Task: estimate the r2SCAN meta-GGA result for Fe4Ni3Pt4 (space group #71).
Answer: mean Bader basin volume (Fe) 10.4 Å³, mean Bader basin volume (Ni) 10.7 Å³ and mean Bader basin volume (Pt) 17.4 Å³

Q: What does r2SCAN+rVV10 give for C6H13NO4 (space group #13)?
A: The mean Bader basin volume (C) is 7.9 Å³, the mean Bader basin volume (H) is 5.7 Å³, the mean Bader basin volume (O) is 17.0 Å³ and the mean Bader basin volume (N) is 10.2 Å³.